Computed values

Mg5In12Sn2 (space group C2/m)
functional: r²SCAN
resistivity times mean free path along worst axis: 16.1 ×10⁻¹⁶ Ω m²

tetragonal CaMn4In8 (space group I4/mmm, tetragonal)
functional: r²SCAN
resistivity times mean free path along worst axis: 18.0 ×10⁻¹⁶ Ω m²
spin polarisation of current: 26 %

tetragonal BaCoRhGe2 (space group I-4m2, tetragonal)
functional: r²SCAN
resistivity times mean free path along worst axis: 37.7 ×10⁻¹⁶ Ω m²

hexagonal Mn10Ge3Si3 (space group P-62m, hexagonal)
functional: r²SCAN
resistivity times mean free path along worst axis: 27.2 ×10⁻¹⁶ Ω m²
spin polarisation of current: 63 %

La2YRh4Ga3 (space group P-4m2)
functional: r²SCAN
resistivity times mean free path along worst axis: 20.6 ×10⁻¹⁶ Ω m²

Ca2Mg5As3N2 (space group I4/mmm)
functional: r²SCAN
resistivity times mean free path along worst axis: 64.5 ×10⁻¹⁶ Ω m²

Pd9AgSb2 (space group P4/mmm)
functional: r²SCAN
resistivity times mean free path along worst axis: 23.5 ×10⁻¹⁶ Ω m²

Ag5Au6Ga (space group Immm)
functional: r²SCAN
resistivity times mean free path along worst axis: 11.4 ×10⁻¹⁶ Ω m²

orthorhombic YPt5 (space group Cmmm, orthorhombic)
functional: r²SCAN
resistivity times mean free path along worst axis: 13.2 ×10⁻¹⁶ Ω m²

hexagonal ZrTa2 (space group P6_3/mmc, hexagonal)
functional: r²SCAN
resistivity times mean free path along worst axis: 14.1 ×10⁻¹⁶ Ω m²

tetragonal V4FeNi15 (space group P4/mmm, tetragonal)
functional: r²SCAN
resistivity times mean free path along worst axis: 49.5 ×10⁻¹⁶ Ω m²
spin polarisation of current: 26 %

orthorhombic VRh2Zn (space group Pmmm, orthorhombic)
functional: r²SCAN
resistivity times mean free path along worst axis: 27.1 ×10⁻¹⁶ Ω m²